Computed values

| Crystal | Symmetry | Method | Result |
|---|---|---|---|
| Co4Ga11Mn9 | Cm | r²SCAN | magnetization 0.003 T; Fermi-level spin polarization 0.0 % |
| Br8CoFe2K | P1 | r2SCAN+U+rVV10 | magnetization 0.19 T |
| CuH2O6PbS | P21/m | r2SCAN+rVV10 | magnetization 0.095 T |
| CuPd2O5 | C2/c | r2SCAN+U | magnetization 0.14 T |
| CoF6Mg2 | R3 | r2SCAN+U | magnetization 0.32 T |
| Zn2(O2)(SeO4)2 | P21/c | r²SCAN | magnetization 0.11 T |
| Ce2HfLiS5 | Cmc21 | r²SCAN | magnetization 0.14 T; Fermi-level spin polarization 83 % |
| Ni4CuAl | P-1 | r²SCAN | magnetization 0.19 T; Fermi-level spin polarization -38 % |
| Bi2FeIrO8 | Cmmm | r2SCAN+U | magnetization 0.25 T; Fermi-level spin polarization -19 % |
| CrHfSe4 | P2/m | r2SCAN+rVV10 | magnetization 0.20 T; Fermi-level spin polarization 49 % |
| CoCuHfTi | F-43m | r²SCAN | magnetization 0.018 T; Fermi-level spin polarization 24 % |
| AgPd6Rh | C2/m | r²SCAN | magnetization 0.34 T; Fermi-level spin polarization -72 % |
| FeGeIrO6 | P-31c | r2SCAN+U | magnetization 0.38 T; Fermi-level spin polarization 100 % |
| Ta6V5Ru | Immm | r²SCAN | magnetization 0.017 T; Fermi-level spin polarization -10 % |
| Fe4GaSc | F-43m | r²SCAN | magnetization 1.25 T; Fermi-level spin polarization -51 % |
| CdMnO6Te | P-31c | r2SCAN+U | magnetization 0.33 T |